Computed values

At the r²SCAN level, intermetallic Mg₂NbIn₄ in No. 139 shows a Nb 4d PDOS at EF (states/eV/Nb atom) of 1.21, an In 5s PDOS at EF (states/eV/In atom) of 0.072 and an In 5p PDOS at EF (states/eV/In atom) of 0.37.
According to r²SCAN+U shifted to the HSE06 gap, vanadium(III) oxyfluoride (VOF) in No. 14 has a direct absorption onset at α = 1 μm⁻¹ of 3.94 eV, a calculated energy difference ΔE (absorption onset minus band gap) of 0.03 eV, a direct absorption onset at α = 10 μm⁻¹ of 4.65 eV, an α_dir(589 nm) of 0.00 per μm and an ideal solar cell efficiency for a 0.5 μm thick absorber with direct absorption only of 0.0 %.
According to r²SCAN, Ra2CaC6O6N6 in R-3 has an energy above the ground-state hull of 0.0 meV per atom, a cohesive energy (E_coh) of 5.95 eV per atom, a density of 4.59 g/cm3 and a formation energy per atom including spin-orbit coupling of -1.356 eV per atom.
According to r²SCAN, intermetallic Nb₈Ga in No. 69 has a ratio of absorption cross-section to particle volume for a small sphere suspended in water at wavelengths of 400 to 700 nm of 14 μm²/μm³ and a ratio of absorption cross-section to particle volume for a small sphere suspended in water at wavelengths of 700 to 1350 nm of 2.8 μm²/μm³.